r2SCANh run on CaB3O3(OH)5·4H2O (#14) finished: elastic constant C33 = 50.6 GPa, elastic constant C44 = 19.5 GPa, elastic constant C66 = 13.6 GPa
r²SCAN run on Zr4CuAu intermetallic (#123) finished: states at the Fermi level = 0.58 per eV per atom
r²SCAN run on HfTiZn (I4mm) finished: shear modulus = 63.2 GPa, Young's modulus = 161 GPa, Poisson ratio = 0.27, density = 9.07 g/cm³, hydrostatic bulk modulus = 119 GPa, universal anisotropy index = 1.8
r2SCAN+rVV10 run on copper tin telluride (Cu4SnTe4) (#164) finished: calculated band gap = 0.0 eV
r2SCAN with independent particles and HSE06's gap, at long wavelengths run on Ag2BInS4 (#82), gap: HSE06, wavelength: 248, thickness: 500 finished: long-wave refractive index by independent particles = 2.52, long-wave birefringence by independent particles = 0.030
r²SCAN run on Sr2AuSn (P4/mmm) finished: interband ε2 (0.5 eV) = 35, interband ε2 (0.75 eV) = 20, interband ε2 (1 eV) = 14, interband ε2 (1.25 eV) = 14, interband ε2 (1.5 eV) = 12, interband ε2 (2 eV) = 13
r²SCAN run on cobalt chromium arsenide (CoCrAs2) (#31), (100)-oriented surface, thickness t = 10.4 Å (remark: doubtful) finished: work function = 4.6 eV
r2SCAN+rVV10 run on sodium silver iodide (NaAg2I3) (#9) finished: nearest neighbours (Ag–I) = 2.82 Å, nearest neighbours (Na–I) = 3.01 Å
r2SCAN with HSE06 band edges run on titanium dioxide(B) (#12), O vacancy (V_O), Wyckoff 4i, at 0.13 0 0.5 in direct coordinates (remark: further charges may be stable) finished: emission width at 300 K (hole capture at charge +1) = 0.69 eV
r2SCAN+U shifted to the HSE06 gap run on K3UI2Cl6 (C2/m) finished: calculated onset above band gap = 0.04 eV, onset of direct absorption at 10 per μm = 1.81 eV, direct absorption at 589 nm = 19 per μm, efficiency of an ideal solar cell 0.5 μm thick by direct absorption = 26.8 %
r²SCAN run on tungsten titanium sulfide (WTi2S6) (#162) finished: density of states within about 0.2 eV of the Fermi level = 0.214 states/eV per atom, largest spin moment on one atom = 1.181 μB
r2SCAN+rVV10 run on F-43m InSb (110) on a Fd-3m La2Zr2O7 (110) substrate finished: work of separation = 0.40 J/m², shortest distance across = 2.14 Å, interface dipole = 1.15 eV